We ran r2SCAN, harmonic, at constant volume on In2VO4(AsO4) [Amm2] and found that its lattice specific heat at 298 K in the harmonic approximation (r2SCAN) is 218 J/(mol K).
We ran r2SCAN, harmonic, at constant volume on Cu2NiO3 [I4/mmm] and found that its lattice specific heat at 298 K in the harmonic approximation (r2SCAN) is 126.6 J/(mol K).
We ran r2SCAN, harmonic, at constant volume on AgCuZnSnTe4 [I-4] and found that its lattice specific heat at 298 K in the harmonic approximation (r2SCAN) is 193.6 J/(mol K).
When Zn5TeSe4 [I-4m2] is calculated with r2SCAN+rVV10, harmonic, at constant volume, the lattice specific heat at 298 K in the harmonic approximation (r2SCAN) is 237 J/(mol K).